Within r2SCAN, Be2Nb2O7 [P-1] is found to have a cell volume (11 atoms) of 114.9 Å³.
Within SG4, trigonal Pd<sub>2</sub>AsTe<sub>3</sub> [P-3m1, #164] is found to have a cell volume (Z = 2) of 264.8 Å³.
RbAsH2 [Imm2] was studied in PBE0, where its cell volume equals 200.9 Å³, its number of formula units Z equals 2 and its volume per atom equals 25.12 Å³.
monoclinic Ba<sub>8</sub>Ta<sub>14</sub>WTcO<sub>48</sub> [C2, #5] was studied in r2SCAN, where its cell volume equals 2249 Å³ and its number of formula units Z equals 2.
Within vdW-DF-C09, orthorhombic La<sub>2</sub>CuNi<sub>2</sub> [Immm, #71] is found to have a cell volume (Z = 2) of 186.0 Å³ and a volume per atom of 18.60 Å³.
PtPbBi [P213] was studied in r2SCAN, where its cell volume equals 311.3 Å³, its number of formula units Z equals 4 and its volume per atom equals 25.94 Å³.
Within PET-OMat-S (machine-learned potential), PtIrGeSi [Pm] is found to have a cell volume (8 atoms) of 124.9 Å³ and a volume per atom of 15.62 Å³.
MnAuSb [F-43m] was studied in PBE (remark: not the ground state), where its cell volume (12 atoms) equals 267.8 Å³.
BaAg4 [Fmmm] was studied in PBEsol, where its cell volume equals 476.1 Å³ and its number of atoms in the cell equals 20.
Within r2SCAN+U, tetragonal CsLiO [I4/mmm, #139] is found to have a cell volume of 580.8 Å³ and a number of atoms in the cell of 24.
trigonal In<sub>2</sub>GaP<sub>3</sub> [P3m1, #156] was studied in PBE, where its cell volume equals 147.6 Å³, its number of atoms in the cell equals 6 and its volume per atom equals 24.61 Å³.
cubic Cs<sub>2</sub>TeI<sub>6</sub> [Fm-3m, #225] was studied in PBE, where its cell volume equals 1768 Å³ and its number of formula units Z equals 4.